GePdO2 in Imma, #74
functional: MACE-MPA-0 (machine-learned potential)
remark: doubtful: it relaxed to a cell whose proportions differ from the given one's by over 8%
unit cell volume (Z = 4): 227.3 Å³

EuRe2 in Fd-3m, #227
functional: r²SCAN
unit cell volume: 456.2 Å³
number of atoms in the cell: 24

Y2Cl2IBr3 in P1, #1
functional: rVV10
unit cell volume: 280.4 Å³
number of atoms in the cell: 8

gamma-Si3N4 in Fd-3m
functional: GGA-PBEsol
unit cell volume (Z = 8): 465.4 Å³
volume per atom: 8.310 Å³

GaAl3PSb2As in Pm, #6
functional: PET-MAD-S 1.6 (machine-learned potential)
unit cell volume: 202.6 Å³
number of formula units Z: 1

NiAuSb2 in P-3m1, #164
functional: r²SCAN
unit cell volume (Z = 1): 81.44 Å³
volume per atom: 20.36 Å³

AuTh2N2 in I4/mmm
functional: r²SCAN
unit cell volume: 208.6 Å³
number of atoms in the cell: 10

K2LiTlCl6 in Fm-3m, #225
functional: r²SCAN
unit cell volume (40 atoms): 1065 Å³

TiV3C4 in Pmm2
functional: HSE
unit cell volume: 92.02 Å³
number of atoms in the cell: 8

BaCa2Ag3O6 in C2/m
functional: HSE
unit cell volume: 353.3 Å³
number of atoms in the cell: 24

Sn4Ge6S2Te7Se in Pm, #6
functional: optB86b-vdW
unit cell volume: 548.6 Å³
number of atoms in the cell: 20

cubic LaAlO3 in Pm-3m
functional: GGA-PBE
unit cell volume: 55.80 Å³
number of atoms in the cell: 5

GeHf2O6 in C222
functional: GGA-PBEsol
unit cell volume (18 atoms): 390.3 Å³

La2GaSi2 in Immm, #71
functional: DFT-LDA
unit cell volume: 224.9 Å³
number of formula units Z: 2

w-BN
functional: GFN1-xTB (tight binding)
unit cell volume (Z = 2): 23.63 Å³

cubic GeTe
functional: r2SCAN+rVV10
unit cell volume: 209.4 Å³
number of formula units Z: 4